Simulation summary

compound, space group, system, functional, remark, result
F2O6P2Zr, "P-3m1, No. 164", "+3% biaxial strain in (0001), no Poisson relaxation", r²SCAN+D3(BJ), -, lowest ω_opt(Γ) (< 0 if imaginary) 72.94 cm-1
scheelite-type O4ScV, "I41/a, No. 88", -, r2SCAN meta-GGA, -, "lowest ω_opt(Γ) (< 0 if imaginary) 184.6 cm-1; lattice thermal conductivity (κxx + κyy + κzz)/3 at room temperature 5.476 W m⁻¹ K⁻¹; lattice thermal conductivity perpendicular to the c axis at room temperature 6.146 W m⁻¹ K⁻¹; lattice contribution to the c-axis thermal conductivity at room temperature 4.134 W m⁻¹ K⁻¹; mean phonon thermal conductivity κph at room temperature, excluding phonon-isotope scattering 5.478 W m⁻¹ K⁻¹"
scandium yttrium nitride ScY4N5, "I4/m, No. 87", -, r2SCAN meta-GGA, doubtful: two programs disagree under PBEsol, lowest ω_opt(Γ) (< 0 if imaginary) -99.29 cm-1
cesium rubidium sulfide CsRbS, "P42/mmc, No. 131", -, DFT (PBEsol), -, lowest ω_opt(Γ) (< 0 if imaginary) 40.50 cm-1
AuIn3Sb2Te2, "P-4m2, No. 115", same cell size and shape as AgIn3Sb2Te2, DFT (PBEsol), -, lowest ω_opt(Γ) (< 0 if imaginary) 21.39 cm-1
Cr4N, Cmmm, -, MACE-MPA-0 (machine-learned potential), -, lowest ω_opt(Γ) (< 0 if imaginary) 83.41 cm-1
alpha-CTa2, "P-3m1, No. 164", (11-20) in-plane biaxial strain of +1.6%, MACE-MPA-0 (machine-learned potential), -, lowest ω_opt(Γ) (< 0 if imaginary) 102.5 cm-1
IO6ScSn, "P312, No. 149", (0001) in-plane biaxial strain of +2.4%, DFT (PBEsol), -, lowest ω_opt(Γ) (< 0 if imaginary) 60.04 cm-1
barium strontium zinc oxide BaSr2Zn3O6, "C2, No. 5", at a pressure of 1.5 GPa, r2SCAN meta-GGA, -, lowest ω_opt(Γ) (< 0 if imaginary) 57.10 cm-1; mean clamped-ion dielectric constant 3.727; long-wavelength refractive index n∞ averaged over polarisation directions 1.931
AlGaTe3, Cc, +2% biaxial strain in the (100) plane, DFT (PBEsol), -, lowest ω_opt(Γ) (< 0 if imaginary) 28.47 cm-1
GaAl3As2PSb, Pm, -, r2SCAN meta-GGA, -, lowest ω_opt(Γ) (< 0 if imaginary) 59.21 cm-1
sodium tantalum oxide Na7TaO6, "R3, No. 146", -, DFT (PBEsol), -, lowest ω_opt(Γ) (< 0 if imaginary) 71.17 cm-1; mean clamped-ion dielectric constant 3.333; long-wavelength refractive index n∞ averaged over polarisation directions 1.826; birefringence (ne − no) -0.023